Ni2TiSi(0001) surface [P63/mmc, no. 194] by RPBE => E_ads(H) from RPBE -0.72 eV, ΔE_ads(OH) at the RPBE level -1.95 eV, E_ads(H) − E_ads(OH) (RPBE) 1.24 eV
Sc16O15(10-14) surface [R-3m, no. 166] by RPBE => E_ads(H) from RPBE -0.57 eV